First-principles data

## cubic RbPbCl3
GW (G₀W₀@r2SCAN) results
calculated electronic band gap: 3.9 eV

## magnesium boride MgB4 in Pnma
PBE+D3 results
calculated electronic band gap: 0.4 eV

## brownmillerite Sr2ScGaO5
DD-RSH-CAM with spin-orbit coupling results
calculated electronic band gap: 6.0 eV

## Sr3Bi2 intermetallic in P-3m1
HSE03 results
calculated electronic band gap: 0.6 eV

## Ga2S3 in Imm2, -0.5% biaxial strain in the (001) plane
GW (G₀W₀@r2SCAN) results
calculated electronic band gap: 3.1 eV
expt.: unstrained Ga2S3 (α): optical gap 3.42 eV (77 K)

## PbHgZn2Te4 in P3m1
HSE12 results
calculated electronic band gap: 1.4 eV

## GaP0.933N0.067 in P6_3mc, random alloy
HSE results
calculated electronic band gap: 1.8 eV

## Ag2ZnSnS3Se in Cm
r2SCAN0 results
calculated electronic band gap: 2.1 eV